DFT results

Mg2 Zr1 (space group #139) | r2SCAN | compression modulus 58 GPa
γ-Li3PS4, at 600 K | r2SCAN | frequency below which phonons contribute 50% of κL in 100 nm grains 55 cm⁻¹ | frequency below which phonons contribute 90% of κL in 100 nm grains 140 cm⁻¹